Computed values

At the r2SCAN+U level, Cu3SiO4 in I-42m shows a modulation period of the spiral spin structure of 10 angstrom, a deviation from collinearity of the nearest mutually rotated spins in the spin spiral of 23 deg and a spin rotation per unit length along the spiral propagation direction of 357 ° per nm.